## V$_4$CN$_3$ in P3m1, trigonal
DFT (PBE) results
unit cell volume: 87.57 Å³
number of atoms in the cell: 8

## Zr$_3$HfSe$_6$ in R3, rhombohedral
PET-MAD-S 1.6 (machine-learned potential) results
volume of the conventional unit cell (hexagonal axes): 713.0 Å³
number of formula units Z: 3

## spinel tin nitride in Fd$\bar{3}$m, cubic
revTPSS results
unit cell volume (Z = 8): 747.8 Å³

## HfZnGa2 in C2/m
r2SCAN+D3(BJ)-ATM results
unit-cell volume: 127.8 Å³
number of atoms in the cell: 8
volume per atom: 15.97 Å³